Simulation summary

C₁₈H₁₀Cl₂ (P-1, No. 2) was studied in HSE, where its computed Eg^dir equals 1.72 eV and its computed band gap including spin-orbit coupling equals 1.69 eV.
Within r²SCAN, MgIn₂N₂ (magnesium indium nitride) (R-3m, No. 166) is found to have a computed Eg^dir of 0.64 eV.